Calculations on Ge3Rh3Sc2Zr (space group Amm2, #38) with r2SCAN meta-GGA yield a real part of the dielectric function at 633 nm of 6.2 and an ε_2 at 633 nm of 15.
With r²SCAN+rVV10 with HSE06 band edges, we obtain for a vacancy on the Se sublattice in MgSe2Zn (space group Pmc2_1, #26) (on the 2a site, fractional coordinates 0, 0.17, 0.38) a (0/2+) defect level above the top of the valence band of 1.65 eV, a (0/2+) defect level below the bottom of the conduction band of 1.35 eV, a (-/0) defect level above the top of the valence band of 2.77 eV and a (-/0) defect level below the bottom of the conduction band of 0.23 eV.
Calculations on silicon calcium phosphorus aluminum oxide glass (Ca/(Si+Ca+P+Al) = 0.18, P/(Si+Ca+P+Al) = 0.17, Al/(Si+Ca+P+Al) = 0.06) with r²SCAN+rVV10 (remark: a learned potential made the glass; this method failed its lab check; its conductivities tend to be low) yield an Allen-Feldman thermal conductivity at 600 K of 0.935 W/m-K.
With HSE06 hybrid DFT, we obtain for Cs2Np3O12Pd (space group R-3m, #166) a computed band gap E_g of 2.6 eV.
Calculations on a vacancy on the Cd sublattice in CdTe2Zn (space group I-42d, #122) (at the chemical potential limit most favorable to the defect) with r²SCAN+rVV10 with HSE06 band edges yield a formation energy for E_F in the middle of the band gap of 0.75 eV.
With r²SCAN+rVV10, we obtain for C10H7ClN4 (space group P-1, #2) a splitting of the top two valence bands of 0.02 eV.
Calculations on AlCa2In (space group Fm-3m, #225) with r2SCAN meta-GGA yield a L* (CIELAB colour) of 80, an a* of 7, a yellowness (b*) of -4 and a C* (CIELAB color) of 8.
Calculations on CaYSi4 (space group I-4m2) with r2SCAN meta-GGA yield a number of 4d electrons per yttrium atom in filled states of 2.2, an Y 4d-band center vs. E_F (occupied states) of -2.88 eV, a number of 3p electrons per silicon atom in filled states of 3.1 and a Si 3p-band center vs. E_F (occupied states) of -4.26 eV.
Calculations on Fe3Ni2Pd3 (space group Cmmm, #65) with EAM (force field) yield a bulk elastic modulus of 158 GPa.
Calculations on FFeO4Se (space group P-1, #2) (T = 300 K) with r²SCAN+U yield a lattice thermal conductivity κ_L in the a direction of 3.5 W/m-K, a κ_L along b of 3.4 W/m-K and a κ_L along c of 3.8 W/m-K.
With r2SCAN meta-GGA, we obtain for La5PtAg4 (space group P4/mmm) an optical absorption per unit volume of a small spherical particle in water between 400 and 700 nm of 26 μm²/μm³ and an optical absorption per unit volume of a small spherical particle in water between 700 and 1350 nm of 8.4 μm²/μm³.
With vdW-DF-cx, we obtain for huntite-type B4Fe3GdO12 an effective isotropic shear modulus μ of 46.1 GPa, an isotropic Young's modulus of 127 GPa, an orientation-averaged Poisson's ratio of 0.374, a second-order elastic constant C11 of 300 GPa, a second-order elastic constant C12 of 183 GPa and a second-order elastic constant C13 of 104 GPa.
With r2SCAN meta-GGA, we obtain for the CaPZn (001) surface (space group C2/m, #12) (d_slab = 12.5 Å) a specific surface energy of 0.6 J/m2.
With SevenNet-l3i5+D3(BJ) (machine-learned potential), we obtain for MgSe2Zr (space group P6_3/mmc, #194) a formation energy of -1.3 eV per atom.
With r²SCAN+rVV10, we obtain for C10H10Cl4N6Zn (space group Cmc2_1, #36) an energy above the hull (EAH) of 205 meV per atom, an atomisation energy per atom of 4.65 eV per atom and a crystal density of 1.77 g/cm^3.
With HISS, we obtain for Pt2ScZn (space group I4/mmm, #139) a lowest Γ-point phonon frequency excluding acoustic modes (imaginary reported as negative) of 104.4 1/cm.
With r²SCAN+rVV10, we obtain for Br6InNaTl2 (space group R-3, #148) a size of the Br NMR quadrupolar coupling C_Q of 170 MHz and a position of the highest-frequency peak in the bromine NQR spectrum of 85.1 MHz.
With r²SCAN+rVV10 with HSE06 band edges, we obtain for a Ni3S2 (01-12) [R32] contact to Ba3In2O6 (001) [I4/mmm], lattice match 2 (remark: this method failed a lab check: a barrier's change between two metals on one substrate) an n-type barrier height of -0.133 eV and a p-type barrier height of 2.25 eV.
With HSE06 hybrid DFT, we obtain for PdSe (space group P4_2/mmc, #131) a computed lowest direct bandgap of 0.64 eV, a computed E_g^SOC of 0.13 eV and a computed E_g^dir (with SOC) of 0.60 eV. Measurements on PdSe (B34, P42/m) find a band gap of 0.2 eV (polycrystal, thermal gap, n-type).
Calculations on CaCoLaNbO6 (space group Pc, #7) with r²SCAN+U yield a V_zz(Ca) of -2.17 ×10²¹ V/m², a η_Q(Ca) of 0.25, a size of the Ca NMR quadrupolar coupling C_Q of 2.15 MHz, a position of the highest-frequency peak in the calcium NQR spectrum of 0.457 MHz, a V_zz(La) of -10.9 ×10²¹ V/m² and a η_Q(La) of 0.24.
Calculations on Sr2PbO4-type Cd2O4Sn with HSE06 hybrid DFT yield a computed smallest direct gap of 2.042 eV.
With PET-OMat-S (machine-learned potential), we obtain for Al3Mo4Ti (space group I4/mmm, #139) (remark: doubtful: the cell is unstable against strain in DFT) a second-order elastic constant C11 of 154.9 GPa, a second-order elastic constant C12 of 252.9 GPa, a second-order elastic constant C13 of 128.9 GPa, a second-order elastic constant C33 of 250.1 GPa and a second-order elastic constant C44 of 78.79 GPa.
Calculations on H6MgSr2 (space group P-3m1, #164) with HSE06 hybrid DFT yield a high-frequency dielectric constant ε_∞ of 4.26, a RI of 2.06, a birefringence Δn of 0.011, a R (below E_g) of 0.120 and an electronic polarizability of 13.5 Å³ per formula unit.
Calculations on Ge3KNa2S6 (space group P-1, #2) with HSEsol yield a volume of 26 Å3/atom.
Calculations on W-doped In2O3 glass (8 cation % W) with r²SCAN+rVV10 (remark: a learned potential made the glass) yield a volumetric mass density of 7.02 g/cm^3.
Calculations on amorphous Ge33As25Te42 with r²SCAN+rVV10 (remark: a learned potential made the glass) yield a mass per unit volume of 5.284 g/cm^3, a Young's modulus E of 27.347 GPa, an average atomic coordination of 2.947, an average bond length of 2.607 Å and an energy of formation ΔE_f of 0.078 eV per atom.
Calculations on Mg4N4Zr (space group P-1, #2) (T = 300 K) with r2SCAN meta-GGA yield a lattice thermal conductivity κ_L in the a direction of 6.7 W/m-K, a κ_L along b of 7.0 W/m-K and a κ_L along c of 6.2 W/m-K.
With r2SCAN meta-GGA, we obtain for the (111) surface of half-Heusler ScNiSb (space group F-43m) (no spin) (remark: may be polar) a specific surface energy of 1.8 J/m2.
With r²SCAN+rVV10, we obtain for BaTeSe3 (space group P21/m) a nearest-neighbour bond length d(Te–Se) of 2.50 Å and a nearest-neighbour bond length d(Ba–Se) of 3.37 Å.
Calculations on V3Zn (space group Cmmm) with MS-B86bl yield a volume of 13 Å3/atom.
Calculations on Cd3MgS2Se2 (space group Fmm2, #42) with MACE-MPA-0+D3(BJ) (machine-learned potential) yield a volume of 26 Å3/atom.
Calculations on Cs2(AsF6)Cl (space group R-3m) with r2SCAN meta-GGA yield a computed band gap E_g of 4.0 eV.